crystal  space group  functional  result
orthorhombic ZnSb2O5  Pbca, No. 61  r2SCAN  volume of the conventional unit cell (Z = 8) 816.6 Å³; volume per atom 12.76 Å³
rhombohedral ZnPbO3  R-3, No. 148  r2SCAN  volume of the conventional unit cell (hexagonal axes, Z = 6) 368.2 Å³; volume per atom 12.27 Å³
cubic Pt7Sb  Fm-3m, No. 225  PBEsol  volume of the conventional unit cell 501.0 Å³; number of atoms in the cell 32
orthorhombic Sr2FeAuS4  Pmm2, No. 25  r2SCAN  volume of the conventional unit cell 825.3 Å³; number of atoms in the cell 32
CrTa3N4  R-3m  MACE-MPA-0 (machine-learned potential)  volume of the conventional unit cell (hexagonal axes) 245.3 Å³; number of atoms in the cell 24
tetragonal iron antimonate  I41md, No. 109  PBE+U  volume of the conventional unit cell (24 atoms) 275.3 Å³
rhombohedral In2Al3N4Sb  R3m, No. 160  r2SCAN  volume of the conventional unit cell (hexagonal axes) 476.1 Å³; number of formula units Z 3; volume per atom 15.87 Å³
orthorhombic indium telluride chloride  Pmn21, No. 31  HSE06+D3  volume of the conventional unit cell 196.3 Å³; number of atoms in the cell 6
monoclinic scandium borate  C2/c, No. 15  r2SCAN  volume of the conventional unit cell (60 atoms) 621.6 Å³
monoclinic Mg4CdZnAs4  Pm, No. 6  PBEsol  volume of the conventional unit cell 206.0 Å³; number of formula units Z 1
zinc-blende ZnSe  F-43m, No. 216  PBE  volume of the conventional unit cell (8 atoms) 188.5 Å³
trigonal Nb10Si6C  P-31m, No. 162  r2SCAN  volume of the conventional unit cell (17 atoms) 260.3 Å³